ScCuTe2 (P-421m) by MACE-MPA-0 (machine-learned potential) => lowest optical phonon at the zone centre (negative if imaginary) 34.56 cm⁻¹
orthorhombic MoTi3Si2 (Fmm2), +2% uniaxial strain along [010], other dimensions held by MACE-MPA-0 (machine-learned potential) => lowest optical phonon at the zone centre (negative if imaginary) 97.96 cm⁻¹
monoclinic PbSnZn2Mg2O8 (C2/m) by SevenNet-l3i5 (machine-learned potential) => lowest optical phonon at the zone centre (negative if imaginary) 81.42 cm⁻¹
KCuC2 (P4/mmm) by hybrid DFT (HSE06) => lowest optical phonon at the zone centre (negative if imaginary) 65.75 cm⁻¹
SrAgGe3 (I4mm) by HISS => lowest optical phonon at the zone centre (negative if imaginary) 70.54 cm⁻¹
NiAg5 (Cmmm), +0.75% biaxial strain in the (001) plane by MACE-MPA-0 (machine-learned potential) => lowest optical phonon at the zone centre (negative if imaginary) 82.98 cm⁻¹
tetragonal CoV7 (I4/mmm) by DFT (PBEsol) => lowest optical phonon at the zone centre (negative if imaginary) 162.8 cm⁻¹
thortveitite-type scandium pyrogermanate, -3% biaxial strain in the (100) plane by DFT (PBEsol) => lowest optical phonon at the zone centre (negative if imaginary) -62.47 cm⁻¹, mean electronic relative permittivity 3.922, long-wavelength refractive index (mean over directions) 1.980; vs experiment: unstrained Sc2Ge2O7 (C2/m): refractive index 1.847